Calculated properties

Formula; Space group; Case; Theory; Remark; Result
Hf3Fe2Si3; Cmcm; -; r2SCAN; -; "states at Fermi level with spin-orbit coupling 0.43 per eV per atom; cohesive energy with spin-orbit coupling 5.86 eV/atom"
La2SiBC; P21/m; -; r2SCAN; -; "field gradient Vzz (Si) 2.97 ×10²¹ V/m²; field gradient's asymmetry (Si) 0.75; field gradient Vzz (B) -1.58 ×10²¹ V/m²; field gradient's asymmetry (B) 0.22; quadrupole coupling size (B) 1.55 MHz; highest NQR line (B) 0.782 MHz"
Cs3K2HgF9; P-3m1; -; r2SCAN; -; energy of formation -2.4 eV/atom
stannite Cu2CdSiTe4; I-42m; Ge substituting for Cd, 1 in 4; LDA; -; calculated gap between filled and empty levels 0.000 eV
Zn2Ge2AsP3; C2; -; r2SCAN with spin–orbit coupling; -; "valence split off energy 0.13 eV; valence spin splitting 3 meV; valence spin splitting coefficient α 0.23 eV Å; conduction spin splitting 1 meV; conduction spin splitting coefficient α 0.15 eV Å"
Zn3BeSe4; I-42m; -; HSE06+D3; -; "calculated least direct gap 3.13 eV; calculated band gap with spin-orbit coupling 2.98 eV; density 5.26 g/cm³; energy above competing phases 11 meV/atom"
BaEuN2; C2/m; -; r2SCAN+rVV10; -; "largest atomic moment 6.32 μB; magnetisation 0.86 T; size of the spin polarisation at Fermi level 81 %; lead of parallel spins over the best other order 5 meV per magnetic atom"
FeCo10B3; Fm-3m; -; r2SCAN; metallic, and in good metals electrons carry most of the heat; "bulk over shear modulus 2.64; longitudinal sound speed 6.44 km/s; transverse sound speed 3.23 km/s; mean sound speed 3.62 km/s; Debye temperature 503 K; minimum lattice thermal conductivity 1.6 W/(m K)"
K2HgTiO4; Pnma; -; HSE06+D3; -; calculated band gap 3.8 eV
FeNi14Sb; P4/mmm; -; r2SCAN with spin–orbit coupling; -; spin magnetisation 0.76 T
Li3SrMnN3; R-3; -; r2SCAN shifted to the HSE06 gap; -; "refractive index at 589 nm (across c) 2.65; refractive index at 589 nm (along c) 2.34"
Ca2PdBi2; C2/m; -; r2SCAN+rVV10; -; volume 27 Å³/atom
CoPd2NiSi4; Pm; -; r2SCAN; -; volume 13 Å³/atom
(1-10)-oriented C5H16Cl2MgO9P2 surface; P-1; outermost layer H (out of H2O3), subsurface 2 H (out of H3Cl), H (out of HO), C (out of CHP2O), H (out of H2O), C (out of CH), 2 H (out of H2O2), C (out of CH), H (out of 3 H), CO, 2 H (out of 3 H), H (out of CH), 2 O (out of H2O2), H (out of CH), HO (out of H2O), HP2O (out of CHP2O), HOCl (out of H4OCl), HO3 (out of H2O3) and CCl, from the bulk band edges; HSE06; -; surface electron affinity 0.8 eV
(100)-oriented AgFeV2O7 surface; P-1; -; r2SCAN+U; -; surface energy 0.5 J/m2
MgSn2Sb2; Cmc2_1; -; LDA; doubtful: it includes the strain energy of another functional's geometry; energy of formation -0.1 eV/atom